At the r2SCAN level, CaP2Rh2 in I4/mmm, #139 shows a mean on-site interatomic force constant (IFC) for Ca of 95 N/m, a mean on-site interatomic force constant (IFC) for Rh of 152 N/m and a mean on-site interatomic force constant (IFC) for P of 154 N/m.
According to r2SCAN, LaCuW2O8 in P-1 has a mean on-site interatomic force constant (IFC) for La of 158 N/m, a mean on-site interatomic force constant (IFC) for Cu of 109 N/m, a mean on-site interatomic force constant (IFC) for W of 785 N/m and a mean on-site interatomic force constant (IFC) for O of 249 N/m.
According to r2SCAN+U, F6MgNiPd in P42nm, #102 has a mean on-site interatomic force constant (IFC) for Mg of 177 N/m, a mean on-site interatomic force constant (IFC) for Ni of 227 N/m, a mean on-site interatomic force constant (IFC) for Pd of 244 N/m and a mean on-site interatomic force constant (IFC) for F of 120 N/m.
According to r2SCAN+rVV10, ordered InSb0.5As0.5 in P-4m2, #115 has a mean on-site interatomic force constant (IFC) for In of 118 N/m, a mean on-site interatomic force constant (IFC) for Sb of 142 N/m and a mean on-site interatomic force constant (IFC) for As of 135 N/m.